Simulation summary

formula & symmetry & theory & absorption of a small sphere in water (400 to 700 nm) [μm²/μm³] & absorption of a small sphere in water (700 to 1350 nm) [μm²/μm³] \\
\hline
BaPdZn & P-6m2 & DFT-r2SCAN & 25 & 7.4 \\
LiCaGe & Pnma & DFT-r2SCAN & 20 & 13 \\
Mg$_{4}$AgAu$_{5}$ & P4/mmm & DFT-r2SCAN & 11 & 1.9 \\
HfNi$_{6}$Al & P4/mmm & DFT-r2SCAN & 13 & 2.7 \\
Fe$_{5}$NiRh$_{2}$ & I4/mmm & DFT-r2SCAN & 12 & 4.7 \\
CaRhIn$_{5}$ & P4/mmm & DFT-r2SCAN & 15 & 3.7 \\
Rh$_{6}$SiB$_{2}$ & Immm & DFT-r2SCAN & 12 & 4.3 \\
Sr$_{3}$In$_{4}$Ge$_{2}$ & C2/m & DFT-r2SCAN & 11 & 2.5 \\
SrInGe & P6$_{3}$/mmc & DFT-r2SCAN & 15 & 4.0 \\
ScFeBC & P4/nmm & DFT-r2SCAN & 16 & 7.6 \\
Sc$_{3}$CuGa$_{3}$ & C2/m & DFT-r2SCAN & 21 & 5.9 \\
Sc2RhIn8 & P4/mmm & DFT-r2SCAN & 13 & 3.8 \\
MgHfAu$_{4}$ & C2/m & DFT-r2SCAN & 16 & 6.9 \\
La$_{2}$In$_{3}$ & P4/mbm & DFT-r2SCAN & 16 & 4.7 \\
YPtP & P6$_{3}$/mmc & DFT-r2SCAN & 17 & 7.6 \\
ZrAuGaAl & Pmmm & DFT-r2SCAN & 13 & 6.5 \\
Ni$_{2}$IrSn$_{4}$ & C2/m & DFT-r2SCAN & 13 & 6.2 \\
SrAuAl$_{2}$ & Cmcm & DFT-r2SCAN & 19 & 7.2 \\
Zr$_{3}$Pd$_{12}$In & P4/mmm & DFT-r2SCAN & 8.9 & 2.2 \\
TiAu$_{2}$Zn$_{6}$ & C2/m & DFT-r2SCAN & 11 & 4.2 \\
ordered InSb$_{0.25}$As$_{0.75}$ & P-43m & r2SCAN+rVV10 & 8.1 & 1.4 \\
La$_{6}$CoIrIn$_{2}$ & I4/mmm & DFT-r2SCAN & 20 & 6.0 \\
Ba3Zn9Ga2 & Immm & DFT-r2SCAN & 17 & 5.1 \\
Sn$_{4}$Bi$_{2}$P & R-3m & r2SCAN+rVV10 & 5.9 & 1.4 \\
TiNi9Si2 & P4/mmm & DFT-r2SCAN & 13 & 2.5 \\
BaPdPt$_{2}$Ga$_{4}$ & R-3m & DFT-r2SCAN & 27 & 4.3 \\
Mg$_{9}$InSn$_{2}$ & P4/mmm & DFT-r2SCAN & 7.9 & 3.6 \\
ScZrRhPd & F-43m & DFT-r2SCAN & 23 & 6.2 \\
LaPd$_{2}$Sn$_{2}$ & P2$_{1}$/m & DFT-r2SCAN & 24 & 6.9 \\
UPtGe & Imm2 & DFT-r2SCAN & 13 & 4.3 \\
ordered Ta$_{0.5}$Nb$_{0.5}$Co$_{2}$ & F-43m & DFT-r2SCAN & 11 & 3.6 \\
Au$_{2}$AsTe & Cm & r2SCAN+rVV10 & 13 & 6.2 \\